DFT results

compound	symmetry	method	result
InCuGd	P-62m, no. 189	r²SCAN	energy above hull 0.0 meV/atom; cohesive energy 3.89 eV/atom; states at Fermi level 0.45 per eV per atom; unenhanced Sommerfeld coefficient 3.15 mJ/(mol K²); density 8.71 g/cm³
MgHfZrIn	P4/nmm	r²SCAN	energy above hull 92 meV/atom; cohesive energy 4.19 eV/atom; states at Fermi level 0.67 per eV per atom; unenhanced Sommerfeld coefficient 6.28 mJ/(mol K²); density 7.72 g/cm³; formation energy with spin-orbit coupling -0.153 eV/atom